{"compound": "Ti6Nb3Zn", "space_group": "P21/m", "method": "r²SCAN", "energy above the convex hull [meV per atom]": 59, "cohesive energy [eV atom⁻¹]": 4.88, "Fermi-level density of states [per eV per atom]": 0.93, "band value of the electronic specific heat coefficient [mJ/(mol K²)]": 22.0, "density [g/cm³]": 6.07}
{"compound": "CrTa2Te6", "space_group": "C2/m", "method": "r²SCAN+rVV10", "energy above the convex hull [meV per atom]": 27, "cohesive energy [eV atom⁻¹]": 4.33, "Fermi-level density of states [per eV per atom]": 0.35, "band value of the electronic specific heat coefficient [mJ/(mol K²)]": 7.29, "density [g/cm³]": 8.01, "DFT+SOC formation energy [eV atom⁻¹]": -0.391}
{"compound": "YPdPt2Ga2", "space_group": "P-3m1", "method": "r²SCAN", "energy above the convex hull [meV per atom]": 0.0, "cohesive energy [eV atom⁻¹]": 5.22, "Fermi-level density of states [per eV per atom]": 0.37, "band value of the electronic specific heat coefficient [mJ/(mol K²)]": 5.28, "density [g/cm³]": 11.52, "DFT+SOC formation energy [eV atom⁻¹]": -0.987}
{"compound": "Y2Rh6SiB", "space_group": "Fm-3m", "method": "r²SCAN", "energy above the convex hull [meV per atom]": 98, "cohesive energy [eV atom⁻¹]": 5.96, "Fermi-level density of states [per eV per atom]": 0.72, "band value of the electronic specific heat coefficient [mJ/(mol K²)]": 16.9, "density [g/cm³]": 8.71}
{"compound": "La2ScAl2", "space_group": "P4/mbm", "method": "r²SCAN", "energy above the convex hull [meV per atom]": 100, "cohesive energy [eV atom⁻¹]": 4.11, "Fermi-level density of states [per eV per atom]": 1.13, "band value of the electronic specific heat coefficient [mJ/(mol K²)]": 13.30, "density [g/cm³]": 4.36}
{"compound": "infinite-layer GdNiO2", "method": "PBEsol+DMFT", "linear specific heat coefficient γ [mJ/(mol K²)]": 22.596}
{"compound": "Ba2Rh5Sn4", "space_group": "Fmmm", "method": "r²SCAN", "energy above the convex hull [meV per atom]": 22, "cohesive energy [eV atom⁻¹]": 4.63, "Fermi-level density of states [per eV per atom]": 0.51, "band value of the electronic specific heat coefficient [mJ/(mol K²)]": 13.2, "density [g/cm³]": 8.30, "DFT+SOC formation energy [eV atom⁻¹]": -0.598}
{"compound": "TaCoNi", "space_group": "Cmcm", "method": "PBEsol+DMFT", "linear specific heat coefficient γ [mJ/(mol K²)]": 6.198}
{"compound": "Sr2YPd9", "space_group": "R-3m", "method": "r²SCAN", "energy above the convex hull [meV per atom]": 71, "cohesive energy [eV atom⁻¹]": 4.30, "Fermi-level density of states [per eV per atom]": 0.55, "band value of the electronic specific heat coefficient [mJ/(mol K²)]": 15.5, "density [g/cm³]": 8.95}
{"compound": "RbBiO2", "space_group": "C2/c", "method": "r²SCAN", "phonon entropy Sph(50 K) [J/(mol K)]": 24.0, "phonon entropy Sph(100 K) [J/(mol K)]": 55.2, "phonon entropy Sph(200 K) [J/(mol K)]": 101.6, "phonon entropy Sph(298 K) [J/(mol K)]": 134.8, "phonon entropy Sph(600 K) [J/(mol K)]": 199.6, "phonon entropy Sph(1000 K) [J/(mol K)]": 249.2}
{"compound": "CsBaHg4", "space_group": "P6/mmm", "method": "r²SCAN", "energy above the convex hull [meV per atom]": 8, "cohesive energy [eV atom⁻¹]": 1.19, "Fermi-level density of states [per eV per atom]": 0.63, "band value of the electronic specific heat coefficient [mJ/(mol K²)]": 8.88, "density [g/cm³]": 8.10, "DFT+SOC formation energy [eV atom⁻¹]": -0.467}
{"compound": "Nb2MoGe6", "space_group": "C222", "system": "(001) facet, 6.7 Å film", "method": "PBEsol+DMFT", "linear specific heat coefficient γ [mJ/(mol K²)]": 17.757}